Formula	Symmetry	Functional	D(E<sub>F</sub>) with spin-orbit interaction [per eV per atom]
Ba1 F1 Se2 Sn1	#129	r2SCAN+rVV10	0.31
orthorhombic Ta<sub>3</sub>GeC	Cmcm	r²SCAN	0.39
Si2Te3	P-31m	r2SCAN+rVV10	0.42
orthorhombic Sr<sub>3</sub>Cu<sub>4</sub>Sb<sub>4</sub>	Immm	r²SCAN	0.14